Calculated properties

Within r2SCAN+rVV10, orthorhombic antimony triselenide is found to have a density-of-states mass of conduction electrons of 0.18 mₑ, an effective density of states for electrons at T = 300 K of 1.9e+18 cm^-3, a splitting between the lowest and second-lowest conduction bands of 0.40 eV, a hole effective mass of 0.74 mₑ, a hole density-of-states effective mass of 0.83 mₑ and a VB effective density of states at 300 K of 1.9e+19 cm^-3. Within r²SCAN, RuTeSe (P2_13) is found to have a density-of-states mass of conduction electrons of 0.33 mₑ, an effective density of states for electrons at T = 300 K of 4.8e+18 cm^-3, a splitting between the lowest and second-lowest conduction bands of 1.15 eV, a hole effective mass of 2.6 mₑ, a hole density-of-states effective mass of 9.7 mₑ and a VB effective density of states at 300 K of 7.6e+20 cm^-3. Within r2SCAN+rVV10, GaRhSe3 (Pnma) is found to have a density-of-states mass of conduction electrons of 2.8 mₑ, an effective density of states for electrons at T = 300 K of 1.2e+20 cm^-3, a splitting between the lowest and second-lowest conduction bands of 0.00 eV, a hole effective mass of 1.7 mₑ, a hole density-of-states effective mass of 3.7 mₑ and a VB effective density of states at 300 K of 1.8e+20 cm^-3. silver(II) disulfate (P-1) was studied in r²SCAN, where its density-of-states mass of conduction electrons equals 6.0 mₑ, its effective density of states for electrons at T = 300 K equals 3.7e+20 cm^-3, its gap to the next-higher conduction band in the same spin channel equals 4.72 eV, its opposite-spin CB edge relative to the overall CB minimum equals 0.14 eV, its hole effective mass equals 2.4 mₑ and its hole density-of-states effective mass equals 4.8 mₑ.